DFT results

formula	space group	system	functional	remark	result
CdMoTeO₆	P-42₁m	holes	r2SCAN + SOC	-	Seebeck coefficient at 300 K and a carrier concentration of 1e+18 cm⁻³ 778 uV/K; Seebeck coefficient at 300 K and a carrier concentration of 1e+19 cm⁻³ 579 uV/K; Seebeck coefficient at 300 K and a carrier concentration of 1e+20 cm⁻³ 381 uV/K; Seebeck coefficient at 300 K and a carrier concentration of 1e+21 cm⁻³ 183 uV/K
LiCoO₂	P6₃/mmc	-	HSE06+BSE	-	lowest optically allowed excitonic transition energy 3.696 eV
Na₂WO₄	Fd-3m	-	r2SCAN meta-GGA	-	electron polaron coupling constant α 7.77; hole polaron coupling constant (Froehlich alpha) 7.39; ⟨ħω_LO⟩ 53 meV
C8H6N4O8	P21/c	-	r2SCAN+rVV10	-	average electron effective mass 18.00 m_e
MgInAl₂	P4mm	-	r2SCAN meta-GGA	-	zz component of the Mg electric-field-gradient tensor in its principal axis system 0.06 ×10²¹ V/m²; EFG asymmetry parameter η at the Mg site 0.00; magnitude of the Mg quadrupole coupling constant 0.272 MHz; max. NQR freq. (Mg) 0.081 MHz; zz component of the In electric-field-gradient tensor in its principal axis system -1.31 ×10²¹ V/m²; EFG asymmetry parameter η at the In site 0.00
HfSnO₄	Cmmm	temperature: 300, grain: 20	Boltzmann equation in PET-MAD, on a structure that the potential relaxed and DFT didn't	-	mean LTC in 20 nm grains at 300 K from Boltzmann transport calculations using a machine-learned force field 9.57 W m-1 K-1
Mg₄Bi₂N	I4/mmm	-	r2SCAN meta-GGA	-	atomic volume 20 A^3/atom
CoCu₅Al	I4mm	-	DFT (PBEsol)	-	density of states within about 0.2 eV of the Fermi energy 0.587 states/eV per atom; spin polarisation of the electronic states near the Fermi level -47.68 %; largest local magnetic moment (spin contribution) 1.604 μB
Na₂DyPuO₆	R3	-	r2SCAN meta-GGA	4f levels left out	E above hull 35 meV atom⁻¹; density 6.62 g/cm3; net magnetic moment excluding 4f moments 0.00 μB per formula unit
Cs₃NaAg₂P₂	Pm	-	r2SCAN+rVV10 shifted to the HSE06 gap	-	calculated absorption edge offset above Eg 0.18 eV; E_onset (direct absorption, α = 10/μm) 2.13 eV; α at 589 nm (direct transitions only) 8.6 per μm; photovoltaic efficiency limit of a 0.5 μm film from direct optical transitions 26.1 %
GaSb	-	point defect v_{Ga}	HSE06 hybrid DFT	shallow levels aren't counted	highest stable q -1 e; lowest stable charge state -3 e
C₁₂H₈N₂Te₄	P-1	-	DFT-LDA	-	calculated energy gap 0.0 eV
NpP	P-6m2	-	SevenNet-0 (machine-learned potential)	without LO-TO splitting	highest-frequency Γ mode without LO–TO splitting 208 1/cm
AgSn₄Se₅	I4/m	-	r2SCAN+rVV10	-	density of states at the Fermi level 0.29 per eV per atom
Y₃SbTe₂	Immm	-	r2SCAN+rVV10	-	unscreened Drude plasma frequency ħω_p 4.76 eV; smallest principal value of unscreened ħω_p 4.40 eV; lowest plasmon energy 1.60 eV; width of the transparent window on the high-energy side of the plasmon 0.00 eV; solar absorptance of an opaque sample 54 %; fraction of daylight transmitted by a 10-nm-thick film 64 %
Ti₃Ru₂Tl₃	P-62m	-	MACE-MPA-0 (machine-learned potential)	without LO-TO splitting	highest-frequency Γ mode without LO–TO splitting 189 1/cm